When WNi in P21/m is calculated with DFT (r2SCAN), the ΔE_f is 0.06 eV/atom. When monoclinic Cu2HgGeTeSe3 in #8 is calculated with r2SCAN+rVV10, the ΔE_f is -0.24 eV/atom. We ran MS-B86bl on tetragonal ordered Rb0.5K0.5BaP in #115 and found that its ΔE_f is -0.68 eV/atom. When hexagonal Mg4PtPdGe2 in #187 is calculated with hybrid DFT (HSE06), the ΔE_f is -0.59 eV/atom. When orthorhombic Zr3SiN in #63 is calculated with PET-OMat-S (machine-learned potential), the ΔE_f is -1.23 eV/atom. We ran DFT (r2SCAN) on tetragonal Ca2CoAgN in #123 and found that its ΔE_f is -0.52 eV/atom. We ran DFT (r2SCAN) on monoclinic TlZnCrSe3 in #11 and found that its ΔE_f is -0.72 eV/atom. When triclinic AuSeH in #2 is calculated with DFT-LDA (remark: doubtful: it includes the strain energy of another functional's geometry), the ΔE_f is 0.01 eV/atom. When NbMoCo10 in R-3 is calculated with DFT (PBEsol), the ΔE_f is 0.02 eV/atom. When TaPd4Cu in C2/m is calculated with DFT (r2SCAN), the ΔE_f is -0.34 eV/atom. When La3SbO3 in C2/m is calculated with hybrid DFT (HSE06), the ΔE_f is -2.97 eV/atom. When tetragonal TmNi4As2 in #136 is calculated with DFT (r2SCAN), the ΔE_f is -0.66 eV/atom.